DFT-r2SCAN predicts that AgPO₂F₂ [C2/c, #15] has a unit cell volume (96 atoms) of 1507 Å³ and a volume per atom of 15.70 Å³. r2SCAN+U gives MgMn₂V₂O₈ [Amm2, #38] a unit cell volume of 323.2 Å³, a number of atoms in the cell of 26 and a volume per atom of 12.43 Å³.